Calculated properties

crystal & symmetry & method & result \\
\hline
KLiSn$_{4}$Cl$_{10}$ & I422, #97 & DFT-r2SCAN & unit cell volume 862.1 Å³; number of formula units Z 2 \\
YAu$_{2}$Si$_{2}$ & I4/mmm, #139 & DFT-PBE & cell volume (Z = 2) 186.8 Å³ \\